compound; space group; case; method; remark; formation energy [eV]
HfTiSe3Te; P2_1/m; neutral selenium interstitial, 24-atom cell, from the pure elements; HSE06+D3(BJ); doubtful: it includes the strain energy of another functional's geometry; 0.90
Sr2AuBi; P4/mmm; neutral Au vacancy, 32-atom cell, from the pure elements; HSE06; doubtful: it includes the strain energy of another functional's geometry; 0.69
TiSn3NbS10; P3m1; neutral titanium on the tin site (site 2 of 3), 45-atom cell, from the pure elements; HSE06+D3(BJ); doubtful: it includes the strain energy of another functional's geometry; -2.20
Mg2SnSiN4; I-42m; neutral missing magnesium atom, Mg-rich; r2SCAN; -; 6.56
trilayer nickelate La4Ni3O8; -; neutral missing oxygen atom, site 4d at 0 0.5 0.25, O-rich; r2SCAN+U; -; 4.74
SrAu4ZnIn; I-4m2; neutral In vacancy, 28-atom cell, from the pure elements; HSE06; doubtful: it includes the strain energy of another functional's geometry; 1.19
LaAu2Ge2; P4/nmm; neutral La-on-Au antisite (5-fold site), 30-atom cell, from the pure elements; PBEsol; -; 2.28
Ga4AlAs2Sb3; Cm; neutral missing gallium atom (next to 1 As and 3 Sb), 30-atom cell, from the pure elements; SCAN+rVV10; doubtful: it includes the strain energy of another functional's geometry; 2.50
ordered Sn0.5Ge0.4Si0.1; Cm; neutral silicon on the tin site (site 4 of 5), 30-atom cell, from the pure elements; r2SCAN+SOC; doubtful: it includes the strain energy of another functional's geometry; 0.31
Ti4RuRh3; P4/mmm; neutral missing ruthenium atom, Ru-rich; r2SCAN; -; 2.05
Ag4(SO4)Te; P2_13; neutral missing silver atom, site 12b at 0.03 0.1 0.29, Ag-rich; r2SCAN; -; 1.14
SrCaPd4In2; P-6m2; neutral missing palladium atom (11-fold site), 32-atom cell, from the pure elements; HSE06; doubtful: it includes the strain energy of another functional's geometry; 1.42
Sc2Ni2In; P4/mbm; neutral missing scandium atom, Sc-rich; r2SCAN; ends as Ni on Sc's site beside a vacancy of Ni; 2.81
wurtzite-stannite Cu2ZnGeS4; Pmn2_1; neutral missing sulfur atom, site 2a at 0 0.34 0.87, S-rich; r2SCAN; -; 2.30
Bi2GeS4; R-3m; neutral Ge vacancy, Ge-rich; r2SCAN+rVV10; -; 1.02
Ga8N7P; Cm; neutral Ga vacancy (site 5 of 6), 32-atom cell, from the pure elements; MS1; doubtful: it includes the strain energy of another functional's geometry; 5.54
Hf2VAuC; P4/mmm; neutral missing vanadium atom, 30-atom cell, from the pure elements; r2SCAN; -; 2.91
MgZnSe2; Cm; neutral Zn vacancy (site 3 of 3), 24-atom cell, from the pure elements; r2SCAN+D3(BJ)-ATM; doubtful: it includes the strain energy of another functional's geometry; 3.98
AuAg4In7; Amm2; neutral missing indium atom (6-fold site), 24-atom cell, from the pure elements; HSE06; doubtful: it includes the strain energy of another functional's geometry; 0.75
LaYO3; P-6m2; neutral La vacancy, 30-atom cell, from the pure elements; SevenNet-0 (machine-learned potential); -; 10.30
Mg3Pd4Sb; R-3m; neutral missing antimony atom, 32-atom cell, from the pure elements; r2SCAN; -; 2.28
Sr2LaFe2O7; I4/mmm; neutral missing oxygen atom, O-rich; r2SCAN+U; -; 1.54
Zr3RuRh2; P4/mmm; neutral Rh-on-Ru antisite, 24-atom cell, from the pure elements; r2SCAN; -; -0.11
ordered Cd0.5Zn0.5Te; R3m; neutral tellurium on the cadmium site (site 4 of 4), 48-atom cell, from the pure elements; r2SCAN; doubtful: it includes the strain energy of another functional's geometry; 2.67